| Formula | Space group | Method | Calculated Eg,dir − Eg (G0W0+SOC) [eV] |
|---|---|---|---|
| barium indium oxide (Ba2In2O5) | Ima2, #46 | G₀W₀@r²SCAN (with r²SCAN's spin-orbit coupling added) | 0.00 |